Calculated properties

## Ti3Ir2Si3 (space group Cmcm, #63)
DFT (r2SCAN) results
states at Fermi level with spin-orbit coupling: 0.60 per eV per atom
cohesive energy with spin-orbit coupling: 6.00 eV/atom

## Ag2Ga2SeS3 (space group C2, #5), Ag_{Ga}
hybrid DFT (HSE06) results
transition level above valence band (0/-1): 0.44 eV
transition level below conduction band (0/-1): 1.59 eV
transition level above valence band (-1/-2): 1.12 eV
transition level below conduction band (-1/-2): 0.91 eV